Computed values

We ran r²SCAN on Ca2TiSiO6 (P21/c) and found that its net magnetic moment μ is 0.00 μB per atom.
We ran r2SCANh on K3ZnPH2 (Cm) and found that its net magnetic moment μ is 0.00 μB per atom.
We ran r²SCAN on Au3Zn (Pm-3m) and found that its net magnetic moment μ is 0.00 μB per atom.
When BaI2 (P4/nmm) is calculated with r2SCAN+rVV10, the net magnetic moment μ is 0.00 μB per atom.
When NaCu3Se2 (P4/nmm) is calculated with HSE06, the net magnetic moment μ is 0.00 μB per atom.
We ran r2SCAN+D4 on Y3Rh (Pnma) and found that its net magnetic moment μ is 0.14 μB per atom.
When Cu3O4 (C2/m) is calculated with r2SCAN+rVV10 (remark: the magnetic order is undecided), the net magnetic moment μ is 0.14 μB per atom.
When Mn13Fe4Co3B19 (P1) is calculated with r²SCAN, the net magnetic moment μ is 0.97 μB per atom.
When Na3LaBi2 (I-42d) is calculated with r2SCAN+rVV10, the net magnetic moment μ is 0.00 μB per atom.
We ran PBEsol on BaAl (Cmcm) and found that its net magnetic moment μ is 0.00 μB per atom.
We ran r2SCAN+rVV10 on InAlSiO4 (P63) and found that its net magnetic moment μ is 0.00 μB per atom.
When NbGe2 (Fddd) is calculated with r²SCAN, the net magnetic moment μ is 0.00 μB per atom.
When Na3CrO7 (Cmm2) is calculated with PBE, the net magnetic moment μ is 0.00 μB per atom.
We ran r2SCAN+D4 on Ge2H6BrCl (Cm) and found that its net magnetic moment μ is 0.00 μB per atom.
When CaH(BH4) (P3m1) is calculated with r²SCAN, the net magnetic moment μ is 0.00 μB per atom.
When Ru2MnGe (Cmcm) is calculated with r²SCAN, the net magnetic moment μ is 0.00 μB per atom.
We ran r²SCAN on Tl2Cu2Se3 (I4/mmm) and found that its net magnetic moment μ is 0.00 μB per atom.
When VCoB8 (P21/c) is calculated with PBE, the net magnetic moment μ is 0.00 μB per atom.
When FePt2Co (Pmmm) is calculated with LDA, the net magnetic moment μ is 1.40 μB per atom.
When Na5ZnSiP (P-6m2) is calculated with LAK, the net magnetic moment μ is 0.00 μB per atom.
When BaHfCl6 (R-3) is calculated with r2SCAN+rVV10, the net magnetic moment μ is 0.00 μB per atom.
We ran r²SCAN on Sr2Pd2Cd (Immm) and found that its net magnetic moment μ is 0.00 μB per atom.
We ran r²SCAN on Cs3YF6 (R-3) and found that its net magnetic moment μ is 0.00 μB per atom.
We ran r2SCAN+rVV10 on MgHg2F4 (I4mm) and found that its net magnetic moment μ is 0.00 μB per atom.
We ran r2SCAN+rVV10 on Y3Th2P4 (R-3m) and found that its net magnetic moment μ is 0.10 μB per atom.
We ran HSE06 on SrHgS2 (C2/m) and found that its net magnetic moment μ is 0.00 μB per atom.
When Li2CN2 (I4/mmm) is calculated with rev-vdW-DF2, the net magnetic moment μ is 0.00 μB per atom.
When (SOCl2)2(Cl2) (P2/c) is calculated with r2SCAN+D3, the net magnetic moment μ is 0.00 μB per atom.
We ran r²SCAN on Mg3PdP2 (I-42d) and found that its net magnetic moment μ is 0.00 μB per atom.
We ran r²SCAN on AgFeS2 (P-4m2) and found that its net magnetic moment μ is 0.00 μB per atom.
We ran r²SCAN on Ti2Ta2CuGe (F222) and found that its net magnetic moment μ is 0.00 μB per atom.
We ran r²SCAN on Hf9Ta3Re2 (P63/mmc) and found that its net magnetic moment μ is 0.00 μB per atom.